Computed values

Task: estimate the r2SCAN+rVV10 result for CrSI in Pmmn.
Answer: conventional cell volume (6 atoms) 153.7 Å³

Q: What does DFT-LDA give for Zr2S in P-3m1?
A: The conventional cell volume (Z = 1) is 57.57 Å³ and the volume per atom is 19.19 Å³.

Q: What does CHGNet 0.3.0 (machine-learned potential) give for SmCsSe2 in R-3m?
A: The conventional cell volume (hexagonal axes) is 416.7 Å³ and the number of atoms in the cell is 12.

Task: estimate the DFT (PBEsol) result for VTa5C6 in P-3m1.
Answer: conventional cell volume (12 atoms) 127.2 Å³